Calculated properties

r²SCAN run on Au2ZnAl (Cm) finished: atomic volume = 16.1 Å³/atom
r²SCAN run on cubic yttrium scandium oxide Y₃ScO₆ (Ia3̄, cubic), (201)-oriented surface, outermost layer Y, subsurface YO₂, from the bulk band edges finished: surface IP = 5.13 eV
r²SCAN run on cubic sodium gadolinium iron hydride NaGdFeH₆ (F4̄3m, cubic) finished: EFG tensor eigenvalue Vzz for Na = 0.00 ×10²¹ V/m², EFG tensor eigenvalue Vzz for Gd = 0.00 ×10²¹ V/m², EFG tensor eigenvalue Vzz for Fe = 0.00 ×10²¹ V/m², EFG tensor eigenvalue Vzz for H = 0.82 ×10²¹ V/m², EFG asymmetry parameter η at the H site = 0.39, size of the H NMR quadrupolar coupling CQ = 0.057 MHz
r²SCAN run on trigonal lithium zirconium nitride Li₂ZrN₂ (P3̄m1, trigonal) finished: Li RMS displacement per axis at 298 K = 0.093 Å, Zr RMS displacement per axis at 298 K = 0.061 Å, N RMS displacement per axis at 298 K = 0.064 Å